First-principles data

[r²SCAN] Sc3Bi (I4/mmm, no. 139): states at Fermi level with spin-orbit coupling = 0.56 per eV per atom
[r²SCAN] EuAuAl (Pnma, no. 62): electrons per atom (filled shells, Al 3p) = 2.2, band centre from the Fermi level (filled shells, Al 3p) = -2.62 eV
[r²SCAN] Hf6MnSn2 (P-62m, no. 189): mean Bader charge (Hf) = 0.95 e, mean Bader charge (Mn) = -2.07 e, mean Bader charge (Sn) = -1.81 e
[PBE0] h-BN (P63/mmc), vacancy of N next to interstitial H: binding energy (positive if they attract) (v_N(+1) + H_i(+1) → v_N–H_i(+2)) = -0.05 eV, binding energy (positive if they attract) (v_N(+1) + H_i(-1) → v_N–H_i(0)) = 3.35 eV, binding energy (positive if they attract) (v_N(0) + H_i(-1) → v_N–H_i(-1)) = 1.77 eV
[r2SCAN+rVV10] PbAm3I8 (P3m1, no. 156): other spins edge below the valence band top = 2.38 eV, other spins edge above the conduction band bottom = 0.00 eV
[r2SCAN+U] rhombohedral lanthanum nickel manganese oxide (10-14) surface (R-3, no. 148), 2 O termination above La2NiMnO2: outer atoms move out from slab middle (O) = -0.23 Å
[r2SCAN+rVV10] Zn8Te7S (F-43m, no. 216): shear modulus = 26 GPa, Young's modulus = 67 GPa
[r2SCAN+rVV10] Mo(100) on Ni3S2(10-11): work of separation = 3.26 J/m², shortest distance across = 2.32 Å, contact potential = -0.83 eV
[Boltzmann equation in r2SCAN] GeMoO4 (I41md, no. 109) (remark: without scattering by electrons or spins): ratio of the best direction's lattice thermal conductivity to the worst's at 300 K by the Boltzmann equation in r2SCAN = 1.70, lattice thermal conductivity in r2SCAN at 300 K in the worst direction = 18.44 W/(m K), mean lattice thermal conductivity at 300 K by the Boltzmann equation in r2SCAN = 22.74 W/(m K)
[r²SCAN] BiAl2S4 (P4/nnc, no. 126): formation energy = -1.0 eV/atom
[HSE06 + SOC] MgZn3F8 (Cm, no. 8), electrons as charge carriers: Seebeck coefficient at 300 K (doping 1e+18 per cm³) = -410 μV/K, Seebeck coefficient at 300 K (doping 1e+19 per cm³) = -219 μV/K, Seebeck coefficient at 300 K (doping 1e+20 per cm³) = -71 μV/K
[r2SCAN+rVV10] Hf5Ge3(10-10) on YNiSb(110) (remark: this method failed a lab check: work of separation): work of separation = 2.90 J/m²
[SevenNet-l3i5+D3(BJ) (machine-learned potential)] Ba2CuNiO4 (C2/m), -2% biaxial strain in the (001) plane: lowest optical phonon at the zone centre (negative if imaginary) = 62.93 cm⁻¹
[r²SCAN] CaPdBN (P4/nmm, no. 129), +3% equibiaxial strain in (110): strain normal to the (110) plane = -1.321 %
[r²SCAN] TiCuP (Pnma, no. 62): electrons per atom (filled shells, Ti 3d) = 3.1, band centre from the Fermi level (filled shells, Ti 3d) = -2.37 eV, electrons per atom (filled shells, Cu 3d) = 9.6, band centre from the Fermi level (filled shells, Cu 3d) = -4.39 eV, electrons per atom (filled shells, P 3p) = 4.0, band centre from the Fermi level (filled shells, P 3p) = -5.24 eV
[Boltzmann equation in PET-MAD, on a structure that the potential relaxed and DFT didn't] PtSb2 (platinum diantimonide) (Pa-3, no. 205), temperature: 300: share of the lattice thermal conductivity that is tunnelling between modes at 300 K by the Boltzmann equation in a learned potential = 0.73 %, share of the heat-carrying phonons' scattering that is by four-phonon collisions at 300 K by the Boltzmann equation in a learned potential = 4.2 %, free path beyond which half of the heat is carried at 300 K by the Boltzmann equation in a learned potential = 117.2 nm, lattice thermal conductivity along a at 300 K by the Boltzmann equation in a learned potential = 14.80 W/(m K), lattice thermal conductivity along b at 300 K by the Boltzmann equation in a learned potential = 14.80 W/(m K), lattice thermal conductivity along c at 300 K by the Boltzmann equation in a learned potential = 14.80 W/(m K); vs observed: thermal conductivity 0.4 W/(cm K) (single crystal, 300 K, total, 25% from carriers; 1-5e17 cm-3 electrically active impurities), thermal conductivity 39 W/(m K) (300 K)